1. Ir5Ni3 (I-4m2): CHGNet 0.3.0 (machine-learned potential) unit-cell volume 210.9 Å³, number of atoms in the cell 16
2. trigonal CdHgSSe (P3m1, No. 156): PBEsol unit-cell volume (4 atoms) 107.5 Å³
3. Au4Ga3Pb3 (P3m1): PET-OMAD-S (machine-learned potential) unit-cell volume 225.4 Å³, number of atoms in the cell 10, volume per atom 22.54 Å³
4. triclinic Zn22Be3S24 (P1, No. 1): r2SCAN unit-cell volume (49 atoms) 936.4 Å³